First-principles data

Co6 Cu1 Pt12 (R-3) | r²SCAN | Bader volume averaged over Co sites: 10.0 Å3 | Bader volume averaged over Pt sites: 16.3 Å3 | Bader volume averaged over Cu sites: 10.1 Å3
FeB4 (Pnnm) | r²SCAN | density: 4.63 g cm⁻³ | signed distance to the hull of all other phases (positive above): 14 meV per atom | cohesive energy of the solid: 5.98 eV atom⁻¹ | density of states at the Fermi energy: 0.29 per eV per atom
Sc1 Se4 Tl1 (P4/nbm) | r2SCAN+rVV10 | V<sub>zz</sub>(Se): 50.2 ×10²¹ V/m² | selenium electric field gradient (EFG) asymmetry parameter: 0.12
Ba3 Cd1 Ir1 O6 (R-3c) | r²SCAN | nearest-neighbour Ir–O distance: 2.04 Å | nearest-neighbour Cd–O distance: 2.36 Å | nearest-neighbour Ba–O distance: 2.69 Å
Ba2 Pd2 Zn3 (C2/m) | r²SCAN | plasma frequency ω<sub>p</sub>: 3.63 eV | Fermi velocity v<sub>F</sub> (rms): 5.17 ×10⁵ m/s | ρλ: 20.6 ×10⁻¹⁶ Ω m² | lowest plasma frequency ω<sub>p</sub>: 3.05 eV | largest intraband plasma frequency: 4.22 eV | resistivity–mean free path product along the best axis: 16.7 ×10⁻¹⁶ Ω m²
MgPdO3 (R3c) | r²SCAN | incompressibility: 187 GPa
amorphous As36Ge24Te40 | r2SCAN+rVV10 (remark: a learned potential made the glass; this method failed its lab check; its conductivities tend to be low) | Allen-Feldman thermal conductivity at 600 K: 0.142 W/m-K
Ba3Sr2Si2N6 (C2/c) | r²SCAN | heat capacity per unit mass at constant volume and 298 K: 0.348 J g⁻¹ K⁻¹
Cmcm TiSi2(010) on I4/mmm Mn2Au(001) | r2SCAN+rVV10 | work of separation: 2.96 J/m² | shortest film–substrate distance: 2.40 Å | contact potential difference V<sub>CPD</sub>: 0.30 eV
Cl2 Cu1 H6 N2 (Cmcm) | r2SCAN+rVV10 | incompressibility: 25 GPa
Al3 Ir1 Ti1 (P3m1) | HSE06 | incompressibility: 142 GPa
F6 Ga1 Li1 Pd1 (P-31c) | r²SCAN | C11: 135 GPa | C12: 60.5 GPa | C13: 67.2 GPa | C33: 112 GPa | C44: 54.6 GPa | C15: 16.5 GPa